Simulation summary

With vdW-DF3-opt2, we obtain for Hg2PO3F (space group Cm) a cell volume V (14 atoms) of 251.3 Å³. Calculations on Ti2InN (space group P6_3/mmc) with GGA-PBEsol yield a cell volume V (Z = 2) of 112.0 Å³. Calculations on Ni2In-type Fe2Ge with GGA-PBEsol yield a unit cell volume (Z = 2) of 69.89 Å³ and a volume per atom of 11.65 Å³. With GGA-PBE, we obtain for LaZn4 (space group I4/mmm) a cell volume of 198.8 Å³, a number of formula units Z of 2 and a volume per atom of 19.88 Å³. Calculations on Zr2AsN (space group P4/mmm) with PET-OMAD-S (machine-learned potential) yield a unit cell volume (Z = 1) of 64.36 Å³ and a volume per atom of 16.09 Å³. Calculations on Tl3AsSe3 (space group R3m) with DFT-LDA yield a unit cell volume (hexagonal axes) of 555.0 Å³ and a number of formula units Z of 3. Calculations on MgCd2Se3 (space group Imm2) with r²SCAN yield a cell volume V of 334.3 Å³ and a number of atoms in the cell of 12. With SCAN, we obtain for Ti3AlC (space group Pm-3m) a unit cell volume (5 atoms) of 72.38 Å³. Calculations on Na2SrZnSb2 (space group Pmn2_1) with r²SCAN yield a volume of the unit cell of 346.9 Å³, a number of formula units Z of 2 and a volume per atom of 28.91 Å³. Calculations on BaCo2(AsO4)2 (space group P-1) with GGA-PBE yield a cell volume (Z = 1) of 176.9 Å³. With r²SCAN, we obtain for TiAlO3 (space group Pnma) a volume of the unit cell of 179.0 Å³ and a number of atoms in the cell of 20. Calculations on KSr2RuO5 (space group Immm) with r²SCAN (remark: not the ground state) yield a volume of the unit cell (18 atoms) of 273.4 Å³. With GGA-PBE, we obtain for Ni4GeSi3 (space group Pm) a unit-cell volume of 100.8 Å³ and a number of formula units Z of 1. With GGA-PBEsol, we obtain for Ge3Si3N8 (space group R-3m) a volume of the unit cell (hexagonal axes) of 381.3 Å³ and a number of formula units Z of 3. Calculations on Ir2HfSi (space group Cmcm) with r²SCAN yield a unit cell volume (16 atoms) of 245.0 Å³. Calculations on beta-quartz GeO2 with MS2 yield a unit-cell volume (Z = 3) of 152.0 Å³.